First-principles data

According to r2SCAN, As4 Cu6 S9 [P1, #1] has an electron occupation of the 3d subshell per copper atom of 9.7, a mean energy of the filled copper 3d states measured from the valence band edge of -2.40 eV, an electron occupation of the 4s subshell per arsenic atom of 1.8, a mean energy of the filled arsenic 4s states measured from the valence band edge of -11.45 eV, an electron occupation of the 4p subshell per arsenic atom of 2.8 and an electron occupation of the 3p subshell per sulfur atom of 4.6.

At the r2SCAN level, Ta3Nb2Mo2 [R-3m] shows a volume per atom of 17.3 A^3/atom.

At the r2SCAN+rVV10 shifted to the HSE06 gap level, C28H12F4I2N2 [P-1, #2] shows a long-wavelength index of refraction of 2.05, an ε∞ of 4.19, a refractive index at 589 nm of 2.25, a long-wavelength birefringence of 0.808, an optical birefringence at 589 nm of 1.176 and an absorption threshold for vertical transitions at α = 1 μm⁻¹ of 2.53 eV.

At the r2SCAN level, Ba2 Pd1 Sr8 [P-1, #2] shows a bulk elastic modulus of 12 GPa.